Ta(110) on PtCoO2(01−12) (delafossite structure) by r2SCAN+rVV10 (remark: this method failed its lab check) -> ideal work of separation (W_sep) 4.20 J m⁻², adhesion energy W_ad (capped at twice the metal's surface energy) 4.20 J m⁻², wetting angle θ 62 deg
C5 Mo1 V1 Zr3 in #8 by HSE06 -> E_form -0.60 eV/atom